Simulation summary

Q: What does DFT (r2SCAN) give for WMoCo6 (P-6m2)?
A: The Co–Co nearest-neighbor distance is 2.47 Å, the nearest-neighbour bond length d(Mo–Co) is 2.54 Å and the nearest-neighbour bond length d(W–Co) is 2.54 Å.

Q: What does r2SCAN+rVV10 give for C6H18N4O4 (P21/c)?
A: The nearest-neighbour bond length d(H–O) is 0.98 Å, the nearest-neighbour bond length d(H–N) is 1.01 Å, the nearest-neighbour bond length d(C–H) is 1.09 Å and the nearest-neighbour bond length d(C–O) is 1.27 Å.

Task: estimate the r2SCAN+rVV10 result for Fr$_2$PuBr$_6$ (Fm-3m, #225).
Answer: nearest-neighbour bond length d(Pu–Br) 2.75 Å and nearest-neighbour bond length d(Fr–Br) 3.90 Å

Task: estimate the DFT (r2SCAN) result for Ca4PdAu3 (Pmm2).
Answer: nearest-neighbour bond length d(Pd–Au) 2.82 Å, Au–Au nearest-neighbor distance 2.86 Å, nearest-neighbour bond length d(Ca–Pd) 3.01 Å and nearest-neighbour bond length d(Ca–Au) 3.06 Å

Task: estimate the DFT (r2SCAN) result for Mg$_3$PdAl$_3$Sn$_2$ (P-62m, #189).
Answer: nearest-neighbour bond length d(Pd–Al) 2.61 Å, nearest-neighbour bond length d(Mg–Pd) 2.68 Å and nearest-neighbour bond length d(Al–Sn) 2.82 Å

Task: estimate the r2SCAN+rVV10 result for Sr$_2$CaN (Immm, #71).
Answer: nearest-neighbour bond length d(Ca–N) 2.48 Å and nearest-neighbour bond length d(Sr–N) 2.62 Å

Task: estimate the r2SCAN+rVV10 result for Rb$_3$K$_3$MgI$_8$ (R-3m, #166).
Answer: nearest-neighbour bond length d(Mg–I) 2.99 Å, nearest-neighbour bond length d(K–I) 3.47 Å and nearest-neighbour bond length d(Rb–I) 3.59 Å

Task: estimate the DFT (r2SCAN) result for CaPd$_4$Bi (F-43m, #216).
Answer: Pd–Pd nearest-neighbor distance 2.70 Å, nearest-neighbour bond length d(Ca–Pd) 3.17 Å and nearest-neighbour bond length d(Pd–Bi) 3.17 Å

Task: estimate the r2SCAN+rVV10 result for Yb$_3$SbBr$_3$ (Pm-3m, #221).
Answer: nearest-neighbour bond length d(Yb–Br) 2.99 Å and nearest-neighbour bond length d(Yb–Sb) 2.99 Å

Q: What does DFT (r2SCAN) give for Fr$_2$TlF$_5$ (P4/mmm, #123)?
A: The nearest-neighbour bond length d(Tl–F) is 2.14 Å and the nearest-neighbour bond length d(Fr–F) is 3.28 Å.

Q: What does DFT (r2SCAN) give for YCo$_2$ (P6/mmm, #191)?
A: The Co–Co nearest-neighbor distance is 2.24 Å and the nearest-neighbour bond length d(Y–Co) is 3.02 Å.

Task: estimate the DFT (r2SCAN) result for SrGa$_2$Al$_2$ (P4/nmm, #129).
Answer: nearest-neighbour bond length d(Ga–Al) 2.56 Å and nearest-neighbour bond length d(Sr–Al) 3.37 Å

Task: estimate the DFT (r2SCAN) result for HfZrW$_4$ (F-43m, #216).
Answer: W–W nearest-neighbor distance 2.69 Å, nearest-neighbour bond length d(Hf–W) 3.15 Å and nearest-neighbour bond length d(Zr–W) 3.15 Å

Task: estimate the DFT (r2SCAN) result for Mg2IrSi2 (C2/m).
Answer: Si–Si nearest-neighbor distance 2.35 Å, nearest-neighbour bond length d(Ir–Si) 2.36 Å and nearest-neighbour bond length d(Mg–Si) 2.77 Å

Task: estimate the DFT (r2SCAN) result for Nd3TaO7 (Cmcm).
Answer: nearest-neighbour bond length d(Ta–O) 1.99 Å and nearest-neighbour bond length d(Nd–O) 2.30 Å

Q: What does DFT (r2SCAN) give for NbPd3Al2 (P4/mmm)?
A: The nearest-neighbour bond length d(Pd–Al) is 2.58 Å and the nearest-neighbour bond length d(Nb–Pd) is 2.89 Å.

Task: estimate the DFT (r2SCAN) result for ZrVFe$_4$ (F-43m, #216).
Answer: Fe–Fe nearest-neighbor distance 2.44 Å, nearest-neighbour bond length d(V–Fe) 2.87 Å and nearest-neighbour bond length d(Zr–Fe) 2.87 Å

Task: estimate the DFT (r2SCAN) result for ZrPdAuIn (F-43m, #216).
Answer: nearest-neighbour bond length d(Pd–In) 2.89 Å, nearest-neighbour bond length d(Zr–Au) 2.89 Å and nearest-neighbour bond length d(Zr–Pd) 2.89 Å

Q: What does DFT (r2SCAN) give for LaYPtAg (F-43m, #216)?
A: The nearest-neighbour bond length d(La–Ag) is 3.15 Å, the nearest-neighbour bond length d(La–Pt) is 3.15 Å and the nearest-neighbour bond length d(Y–Pt) is 3.15 Å.

Q: What does r2SCAN+rVV10 give for C$_{14}$H$_{14}$Cu$_2$I$_2$N$_4$ (C2/c, #15)?
A: The nearest-neighbour bond length d(C–H) is 1.08 Å, the nearest-neighbour bond length d(C–N) is 1.30 Å, the nearest-neighbour bond length d(Cu–N) is 2.03 Å and the nearest-neighbour bond length d(Cu–I) is 2.57 Å.

Task: estimate the DFT (r2SCAN) result for ScMg$_2$HfPd$_4$ (R-3m, #166).
Answer: nearest-neighbour bond length d(Hf–Pd) 2.76 Å, nearest-neighbour bond length d(Mg–Pd) 2.78 Å and nearest-neighbour bond length d(Sc–Pd) 2.82 Å

Task: estimate the DFT (r2SCAN) result for ScTi2Cu6 (R-3m).
Answer: Cu–Cu nearest-neighbor distance 2.44 Å, Ti–Ti nearest-neighbor distance 2.48 Å and nearest-neighbour bond length d(Sc–Ti) 2.74 Å

Task: estimate the DFT (r2SCAN) result for YNiP$_2$ (I-4m2, #119).
Answer: nearest-neighbour bond length d(Ni–P) 2.22 Å and nearest-neighbour bond length d(Y–P) 2.93 Å

Q: What does DFT (r2SCAN) give for ZrTi$_2$Pt$_4$Sb$_4$ (I-42m, #121)?
A: The nearest-neighbour bond length d(Pt–Sb) is 2.63 Å, the nearest-neighbour bond length d(Ti–Pt) is 2.64 Å and the nearest-neighbour bond length d(Zr–Pt) is 2.68 Å.